DFT results

Formula  Symmetry  System  Theory  Remark  Result
hafnium nickel carbide (Hf₃NiC)  Cmcm, no. 63  -  r²SCAN  -  shear modulus 90 GPa; Young's modulus 228 GPa
PdGeTeS₂  C2/m, no. 12  -  HSE06  -  calculated band gap 1.70 eV
KPrS₂ (101̄4) (R3̄m)/SnO₂ (101) (P4₂/mnm) interface  -  -  r²SCAN+rVV10 with HSE06 band edges  4f levels left out  valence offset (film less substrate) 1.62 eV; conduction offset (film less substrate) 1.84 eV
lanthanum indium germanide (LaInGe)  P3m1, no. 156  -  r²SCAN  -  states at the Fermi level 0.15 per eV per atom
thallium actinium titanium oxide (Tl₂Ac₂Ti₃O₁₀)  I4/mmm, no. 139  -  r²SCAN+rVV10  -  energy above hull 0.0 meV/atom; cohesive energy 6.42 eV/atom; density 8.16 g/cm³; formation energy with spin-orbit coupling -3.125 eV/atom
Ge2STe  R3m  at 2 GPa  OFR2  -  calculated smallest direct gap 0.484 eV
CuZnP₂O₇  C2, no. 5  -  HSE06  -  calculated least direct gap 4.06 eV
strontium palladium gallium germanide (SrPdGa₂Ge)  Imm2, no. 44  -  r²SCAN  -  states at the Fermi level per eV per atom of its element (Sr 4d) 0.28; states at the Fermi level per eV per atom of its element (Pd 4d) 0.23; states at the Fermi level per eV per atom of its element (Ga 4s) 0.035; states at the Fermi level per eV per atom of its element (Ga 4p) 0.23; states at the Fermi level per eV per atom of its element (Ge 4s) 0.030; states at the Fermi level per eV per atom of its element (Ge 4p) 0.29